DFT results

tetragonal lithium barium orthosilicate (Li₂BaSiO₄) (No. 121) by r2SCAN+rVV10 => mean electron mass 0.51 m_e
orthorhombic Cs₂NbAtBr₅ (No. 42) by r2SCAN+rVV10 => mean electron mass 1.50 m_e
monoclinic LiCa₂CeTe₄ (No. 10) by r2SCAN+rVV10 => mean electron mass 0.56 m_e
monoclinic MgZnCd₅Te₇ (No. 8) by OFR2 => mean electron mass 0.10 m_e